DFT results

Crystal & Symmetry & Theory & Remark & Result \\
\hline
BaSr3P2Br2 & Cm, #8 & r²SCAN+rVV10 & - & density of states effective mass for electrons 1.0 m_0; conduction band effective density of states Nc at 300 K 2.6e+19 cm⁻³; ΔE to next CB 0.53 eV; hole mass 4.6 m_0; DOS effective mass m*_DOS (holes) 8.7 m_0; effective density of states in the valence band at 300 K 6.4e+20 cm⁻³ \\
ScPdCuGe2 & I-4m2 & WC & - & DOS within ~0.2 eV of EF 0.360 states/eV per atom \\
CsNaCdS2 & I-4m2 & r2SCAN & - & ΔEf -1.16 eV atom⁻¹ \\
TlFe2Br6Cl2 & P-3 & r²SCAN+U+rVV10 & - & saturation magnetic polarisation Js 0.28 T \\
Hf2ZrTaFe8 & P3m1, #156 & r2SCAN & - & modulus of rigidity (G) 93 GPa; Young's modulus 232 GPa \\
LuCrO4Cl & C2/m, #12 & HSE06 & - & calculated direct band gap 2.72 eV; calculated band gap with SOC 2.39 eV \\
Na2PbGeCl6 & R3 & r²SCAN with spin–orbit coupling & - & Eg (r2SCAN+SOC) 3.04 eV \\
CaScBi2 & R-3m & r²SCAN+rVV10 & - & ρλ along the worst axis 47.0 ×10⁻¹⁶ Ω m² \\
AgGa2Sn & C2/c, #15 & r2SCAN & - & 400–700 nm absorption cross section per volume of a sphere in water in the small-particle limit 7.2 μm²/μm³; 700–1350 nm absorption cross section per volume of a sphere in water in the small-particle limit 1.7 μm²/μm³ \\
GaNpSn2Br8 & P2/m, #10 & r²SCAN+U & - & volume 36.1 Å^3/atom \\
Hf4Ni3Pt & Pmm2, #25 & r2SCAN & metallic, and in good metals electrons carry most of the heat & ratio of bulk to shear moduli (K/G) 3.88; longitudinal sound velocity 4.11 km/s; sound velocity vT (shear mode) 1.80 km/s; average sound velocity 2.03 km/s; Debye temperature (ΘD) 237 K; glass limit of κ_lat 0.66 W m⁻¹ K⁻¹ \\
SrZnSb2 & Pnma & r²SCAN+rVV10 & - & electric field gradient (EFG) Vzz at strontium nuclei 0.82 ×10²¹ V/m²; ηQ(Sr) 0.71; absolute value of eQV_zz/h at the strontium nucleus 6.04 MHz; highest-frequency Sr NQR line 0.965 MHz; electric field gradient (EFG) Vzz at zinc nuclei -1.31 ×10²¹ V/m²; ηQ(Zn) 0.37 \\
BaSi6/GaN(10-10) interface & - & r2SCAN & - & interfacial energy 0.19 J/m² \\
Cs4MoS4 & P-43m, #215 & MACE-MPA-0 (machine-learned potential) & - & volume 40.0 Å^3/atom \\
TlAcMnSe3 & P21/m, #11 & r²SCAN+rVV10 & - & magnitude of the spin contribution to the manganese magnetic moment in the presence of SOC 4.15 Bohr magnetons \\
NiAs(10-10) [P63/mmc]/SnO2(101) [P42/mnm] & - & r²SCAN+rVV10 with HSE06 band edges & this method failed a lab check: a barrier's change between two metals on one substrate & barrier height ΦBn -0.0350 eV; barrier height ΦBp 2.89 eV \\